Calculated properties

compound	space group	method	remark	ΔE_f [eV/atom]
Ca4NBiTe	Cmcm	vdW-DF-cx	doubtful: it includes the strain energy of another functional's geometry	-1.29
AgNi2S4	Fd-3m	DFT (r2SCAN)	-	-0.32